First-principles data

HSE run on NaCl-type magnesium selenide finished: magnetic moment per atom = 0.00 μ_B/atom
DFT-LDA run on AlTaCN (space group #156) finished: D(E) averaged from about 0.2 eV below to about 0.2 eV above EF = 0.503 states/eV per atom, mean magnitude of the group velocity on the Fermi surface = 2.550 10⁵ m/s